Computed values

When LiPtRhO<sub>4</sub> (space group Imma) is calculated with r2SCAN, the cohesive energy per atom with spin-orbit coupling (SOC) is 4.49 eV per atom. When stillwellite-type LaSiBO<sub>5</sub> (space group P3<sub>1</sub>) is calculated with r2SCAN, the enthalpy of formation is -3.25 eV per atom.